Calculated properties

cubic Mg₃HgTe₄ [P-43m] by r2SCAN+rVV10 → E_hull 10 meV per atom, cohesion energy 2.83 eV atom⁻¹, ρ 4.83 g/cc, formation energy per atom including spin-orbit coupling -0.799 eV atom⁻¹